Simulation summary

[r²SCAN+U+rVV10] TcMnBr6 [Imm2, No. 44]: unit cell volume = 925.4 Å³, number of atoms in the cell = 32, volume per atom = 28.92 Å³
[DFT-PBEsol] Cr2Sc2Ba3As2O5 [I4/mmm, No. 139]: unit cell volume = 481.5 Å³, number of formula units Z = 2
[DFT (r2SCAN)] Cu3Te2 [P-421m, No. 113]: unit cell volume (10 atoms) = 204.1 Å³
[SCAN+rVV10] Na3Ta2BiO9 [P-3m1]: unit cell volume (15 atoms) = 190.1 Å³, volume per atom = 12.67 Å³
[DFT (r2SCAN)] AlRu5Ta2Ti2 [Amm2, No. 38]: unit cell volume = 295.7 Å³, number of formula units Z = 2
[DFT (r2SCAN)] CaCoAsH [P4/nmm]: unit cell volume (Z = 2) = 118.8 Å³
[rigid-ion Morse (force field)] Ruddlesden-Popper barium orthostannate: unit cell volume (Z = 2) = 229.1 Å³, volume per atom = 16.36 Å³
[DFT-PBEsol] bismuth scandate [Pm-3m, No. 221]: unit cell volume = 65.07 Å³, number of atoms in the cell = 5, volume per atom = 13.01 Å³
[DFT-PBEsol] TaLaN2Se [P4mm, No. 99]: unit cell volume (5 atoms) = 92.73 Å³, volume per atom = 18.55 Å³
[DFT (r2SCAN)] CaSc2Ni [P4/nmm]: unit cell volume = 186.3 Å³, number of atoms in the cell = 8
[DFT (r2SCAN)] Mg4BeSSe4 [R3m, No. 160]: unit cell volume (hexagonal axes, Z = 3) = 711.1 Å³
[DFT-PBEsol] BiPb2OF5 [Imm2, No. 44]: unit cell volume (Z = 2) = 297.9 Å³, volume per atom = 16.55 Å³
[r²SCAN+D4] CaSrSCl2 [P2/m, No. 10]: unit cell volume (Z = 2) = 279.8 Å³, volume per atom = 27.98 Å³
[DFT-PBE] Ta3WB3 [Cmcm]: unit cell volume (Z = 4) = 342.4 Å³
[DFT (r2SCAN)] Ti3AlN5 [P3m1, No. 156]: unit cell volume (Z = 7) = 676.6 Å³
[DFT (r2SCAN)] Cr2O [P-3m1, No. 164] (remark: not the ground state; doubtful): unit cell volume = 28.20 Å³, number of formula units Z = 1